NaGaSiSe$_{4}$ (space group #63) | r²SCAN+rVV10 | quadrupole coupling size (Ga): 5.98 MHz | highest NQR line (Ga): 3.01 MHz | field gradient Vzz (Si): 0.42 ×10²¹ V/m² | field gradient's asymmetry (Si): 0.30
Au$_{8}$InAl$_{2}$ (space group #12) | r²SCAN | quadrupole coupling size (Al): 4.68 MHz | highest NQR line (Al): 1.34 MHz
Sc$_{2}$Pd$_{3}$Cu$_{2}$ (space group #12) | r²SCAN | quadrupole coupling size (Cu): 7.09 MHz | highest NQR line (Cu): 3.71 MHz
polar Dion–Jacobson phase CsNdNb$_{2}$O$_{7}$ | r²SCAN | quadrupole coupling size (Nb): 31.6 MHz | highest NQR line (Nb): 5.19 MHz
Zr$_{2}$SbSe$_{6}$ (space group #12) | r²SCAN+rVV10 | quadrupole coupling size (Sb): 70.2 MHz | highest NQR line (Sb): 21.0 MHz
La2Au4ZnGe3 (space group P-4m2) | r²SCAN | quadrupole coupling size (Zn): 7.90 MHz | highest NQR line (Zn): 2.37 MHz
NiTi(PO$_{4}$)$_{2}$ (space group #11) | r²SCAN+U | quadrupole coupling size (Ti): 32.2 MHz | highest NQR line (Ti): 6.35 MHz
LiNb$_{2}$O$_{4}$ (space group #58) | r²SCAN | quadrupole coupling size (Nb): 32.4 MHz | highest NQR line (Nb): 5.30 MHz
LaScIr$_{2}$Al (space group #119) | r²SCAN | quadrupole coupling size (Sc): 12.1 MHz | highest NQR line (Sc): 2.59 MHz | field gradient Vzz (Al): 0.21 ×10²¹ V/m² | field gradient's asymmetry (Al): 0.00 | quadrupole coupling size (Al): 0.738 MHz | highest NQR line (Al): 0.222 MHz
Cs$_{2}$PuBr$_{6}$ (space group #225) | r²SCAN+U | quadrupole coupling size (Br): 71.1 MHz | highest NQR line (Br): 35.6 MHz
AlTaO$_{4}$ (space group #65) | r²SCAN | quadrupole coupling size (Ta): 1574 MHz | highest NQR line (Ta): 320 MHz
Co$_{2}$PdPt (space group #65) | r²SCAN | quadrupole coupling size (Pd): 43.8 MHz | highest NQR line (Pd): 12.0 MHz
Ti4InAlN2 (space group P-6m2) | r²SCAN | quadrupole coupling size (Al): 15.1 MHz | highest NQR line (Al): 4.52 MHz | field gradient Vzz (N): 0.10 ×10²¹ V/m² | field gradient's asymmetry (N): 0.00 | quadrupole coupling size (N): 0.048 MHz | highest NQR line (N): 0.036 MHz
C$_{11}$H$_{10}$Cl$_{2}$N$_{2}$O$_{9}$ (space group #18) | r²SCAN+rVV10 | quadrupole coupling size (Cl): 0.671 MHz | highest NQR line (Cl): 0.367 MHz
CaRu$_{2}$Zn$_{2}$B (space group #123) | r²SCAN | quadrupole coupling size (Ru): 149 MHz | highest NQR line (Ru): 42.4 MHz | field gradient Vzz (Zn): -0.08 ×10²¹ V/m² | field gradient's asymmetry (Zn): 0.00 | quadrupole coupling size (Zn): 0.242 MHz | highest NQR line (Zn): 0.073 MHz
(C6H8N4)Cl2 (space group C2/m) | r²SCAN+rVV10 | quadrupole coupling size (Cl): 6.99 MHz | highest NQR line (Cl): 3.65 MHz
La2Pd4CuAs3 (space group P-4m2) | r²SCAN | quadrupole coupling size (Cu): 18.0 MHz | highest NQR line (Cu): 8.99 MHz
Sr$_{2}$RhPdAl$_{6}$ (space group #166) | r²SCAN | quadrupole coupling size (Al): 13.0 MHz | highest NQR line (Al): 3.83 MHz
NbNi$_{2}$Zn$_{2}$ (space group #65) | r²SCAN | quadrupole coupling size (Ni): 2.19 MHz | highest NQR line (Ni): 1.15 MHz | field gradient Vzz (Zn): -1.73 ×10²¹ V/m² | field gradient's asymmetry (Zn): 0.49 | quadrupole coupling size (Zn): 5.10 MHz | highest NQR line (Zn): 1.47 MHz
ordered Ni$_{3}$In$_{0.5}$Al$_{0.5}$ (space group #123) | r²SCAN | quadrupole coupling size (Al): 0.755 MHz | highest NQR line (Al): 0.226 MHz
RbReO$_{2}$F$_{4}$ (space group #113) | r²SCAN+rVV10 | quadrupole coupling size (Re): 1142 MHz | highest NQR line (Re): 308 MHz | field gradient Vzz (O): 7.92 ×10²¹ V/m² | field gradient's asymmetry (O): 0.22 | quadrupole coupling size (O): 4.91 MHz | highest NQR line (O): 1.46 MHz
Sr$_{2}$Eu$_{2}$SnF$_{10}$ (space group #139) | r²SCAN | quadrupole coupling size (Eu): 2.08 MHz | highest NQR line (Eu): 0.623 MHz | field gradient Vzz (Sn): -3.72 ×10²¹ V/m² | field gradient's asymmetry (Sn): 0.00
Cr$_{3}$GeN (space group #63) | r²SCAN | quadrupole coupling size (N): 0.590 MHz | highest NQR line (N): 0.447 MHz
KNp(AsO4)2 (space group C2/m) | r²SCAN+U | quadrupole coupling size (As): 99.6 MHz | highest NQR line (As): 52.9 MHz
Sr$_{3}$Ti$_{2}$NbO$_{9}$ (space group #164) | r²SCAN+U | quadrupole coupling size (Nb): 2.47 MHz | highest NQR line (Nb): 0.412 MHz
LaPdZn11 (space group C2/m) | r²SCAN | quadrupole coupling size (Pd): 15.7 MHz | highest NQR line (Pd): 4.42 MHz
cubic RbLi4Ag3Cl12 (space group Im-3) | r²SCAN | quadrupole coupling size (Cl): 34.0 MHz | highest NQR line (Cl): 17.4 MHz
Mg2InSb2 (space group P-3m1) | r²SCAN+rVV10 | quadrupole coupling size (In): 24.2 MHz | highest NQR line (In): 4.03 MHz | field gradient Vzz (Sb): 3.95 ×10²¹ V/m² | field gradient's asymmetry (Sb): 0.00 | quadrupole coupling size (Sb): 51.8 MHz | highest NQR line (Sb): 15.6 MHz
Gd$_{4}$GaSbS$_{9}$ (space group #41) | r²SCAN | quadrupole coupling size (Sb): 336 MHz | highest NQR line (Sb): 93.9 MHz
Ca$_{2}$MnZrO$_{6}$ (space group #14) | r²SCAN+U | quadrupole coupling size (Mn): 2.46 MHz | highest NQR line (Mn): 0.655 MHz | field gradient Vzz (Zr): -1.28 ×10²¹ V/m² | field gradient's asymmetry (Zr): 0.84 | quadrupole coupling size (Zr): 5.45 MHz | highest NQR line (Zr): 1.48 MHz
MnZrNbO6 (space group P42nm) | r²SCAN+U | quadrupole coupling size (Zr): 32.5 MHz | highest NQR line (Zr): 9.63 MHz | field gradient Vzz (Nb): -10.3 ×10²¹ V/m² | field gradient's asymmetry (Nb): 0.51 | quadrupole coupling size (Nb): 79.6 MHz | highest NQR line (Nb): 13.0 MHz
monoclinic K2UI2Cl4 (space group C2/m) | r²SCAN+U | quadrupole coupling size (I): 217 MHz | highest NQR line (I): 64.7 MHz | field gradient Vzz (Cl): 2.69 ×10²¹ V/m² | field gradient's asymmetry (Cl): 0.07 | quadrupole coupling size (Cl): 5.32 MHz | highest NQR line (Cl): 2.66 MHz